Computed values

Compound	Symmetry	Functional	Magnetic moment [μB per formula unit]
Sc2AgSe	P63/mmc	r²SCAN	0.00